r²SCAN+D3(BJ) run on orthorhombic Te2SeO7 (Pmn21), atomically thin sheet, layer number N = 1 finished: cleavage energy = 0.7 J/m2
SevenNet-l3i5+D3(BJ) (machine-learned potential) run on rhombohedral SnMgSi2O6 (R3), atomically thin sheet, 2-layer slab finished: cleavage energy = 0.3 J/m2